Calculated properties

Crystal & Space group & Case & Functional & Remark & Result \\
\hline
orthorhombic CoCu₂YBa₂O₇ & Pmmm & - & r²SCAN+U & - & computed lowest direct bandgap 0.59 eV \\
triclinic V₂Mg₂O₇ & - & Va(O), 2i Wyckoff site with reduced coordinates (0.32, 0.26, 0.23) & DD-RSH-CAM & further charges may be stable & emission linewidth at 300 K for electron capture by the +2 charge state 0.91 eV \\
Ta2N & P-31m & dilute Ru solute & r2SCAN & it replaces Ta; with a chemical potential of -0.39 eV for the replaced atom & dissolution energy from the elemental solute 1.86 eV \\
rhombohedral In₂CeCsCl₆ & R3 & - & r²SCAN+U & - & onset of opposite-spin states below the top of the valence band 0.55 eV; opposite-spin CBM relative to the overall CBM 0.82 eV \\